Simulation summary

## SnAsTe3 (R3m, No. 160)
r²SCAN+rVV10 results
Drude plasma frequency for E ∥ a: 3.43 eV
b-axis plasma frequency: 3.43 eV
c-axis plasma frequency: 3.16 eV
ħω_p (largest principal component): 3.43 eV

## In2Sn3Bi2 (Pnnm)
r²SCAN+rVV10 results
Drude plasma frequency for E ∥ a: 4.03 eV
b-axis plasma frequency: 4.77 eV
c-axis plasma frequency: 6.39 eV
ħω_p (largest principal component): 6.39 eV

## Ba4Bi3O11 (Amm2, No. 38)
r2SCAN meta-GGA results
Drude plasma frequency for E ∥ a: 0.30 eV
b-axis plasma frequency: 1.57 eV
c-axis plasma frequency: 1.60 eV

## NbO2 (P2_1/c, No. 14)
r²SCAN+rVV10 results
Drude plasma frequency for E ∥ a: 2.14 eV
b-axis plasma frequency: 2.66 eV
c-axis plasma frequency: 2.74 eV
ħω_p (largest principal component): 2.79 eV

## Cs2Sb3Te6 (C2/m, No. 12)
r²SCAN+rVV10 results
Drude plasma frequency for E ∥ a: 1.75 eV
b-axis plasma frequency: 1.70 eV
c-axis plasma frequency: 1.44 eV
ħω_p (largest principal component): 2.27 eV